Simulation summary

Hf(AsO4)F (space group C2/m, monoclinic) by r2SCAN => unit cell volume 358.4 Å³, number of atoms in the cell 28
Li2CdSiS4 (space group I-4, tetragonal) by PBE+D3(BJ) => unit cell volume (16 atoms) 321.6 Å³
V2MnCo3 (space group P-3m1, trigonal) by r2SCAN+rVV10 => unit cell volume (Z = 1) 70.68 Å³, volume per atom 11.78 Å³
Li2B2H7(BH4) (space group P1, triclinic) by PBE => unit cell volume (Z = 1) 173.3 Å³